First-principles data

BaAuZn [C2/m] by r²SCAN → total DOS at the Fermi energy calculated with SOC 0.63 per eV per atom
LaYAg2Sb4 [P4mm, #99] by r2SCAN+rVV10 → total DOS at the Fermi energy calculated with SOC 0.20 per eV per atom
Th2Cu [I4/mcm, #140] by r²SCAN → total DOS at the Fermi energy calculated with SOC 1.10 per eV per atom
MoNi6Au [P4/mmm, #123] by r²SCAN → total DOS at the Fermi energy calculated with SOC 0.45 per eV per atom
Ca2Au3InGe4 [P-4m2, #115] by r²SCAN → total DOS at the Fermi energy calculated with SOC 0.23 per eV per atom
Zr6IrAs2 [P-62m, #189] by r²SCAN → total DOS at the Fermi energy calculated with SOC 0.78 per eV per atom
PaMn2Si2C [P4/mmm, #123] by r²SCAN → total DOS at the Fermi energy calculated with SOC 0.59 per eV per atom
MoNi4Pt4 [I4/mmm] by r²SCAN → total DOS at the Fermi energy calculated with SOC 1.15 per eV per atom